C_Si at the graded SiO2/Si(001) interface, at a coverage of 0.42 × 10¹⁴ atoms cm⁻² by r2SCAN meta-GGA (remark: an idealized interface; this method failed its lab check) -> segregation energy (from the interior of Si) -0.70 eV, potential step from the dopant (rise of SiO2's bands against Si's) -0.02 eV